Calculated properties

When Zr6ZnPb2 [P-62m] is calculated with isotropic Eliashberg theory in r2SCAN, the isotropic Eliashberg Tc (r2SCAN) is 0.9 K.